{"formula": "monoclinic Co(NH3)2Cl2", "sg": "C2/m, No. 12", "xc": "r²SCAN+U+rVV10", "mean spins with what they induce (Co) [μB]": 3}
{"formula": "Sr3Ta2MoO9", "sg": "P-3m1", "xc": "DFT-r2SCAN", "mean spins with what they induce (Mo) [μB]": 1.99}
{"formula": "tetragonal VRh3Zn2", "sg": "P4/mmm, No. 123", "xc": "DFT-r2SCAN", "remark": "With all its spins parallel, the crystal lies 3.2 meV per spin above this order in r2SCAN, which is far more than in the model. So its spins don't follow the model, and none of these values can be relied on", "mean spins with what they induce (V) [μB]": 0.63}
{"formula": "monoclinic Na2RuBr6", "sg": "P21/c, No. 14", "xc": "r²SCAN+rVV10", "mean spins with what they induce (Ru) [μB]": 2}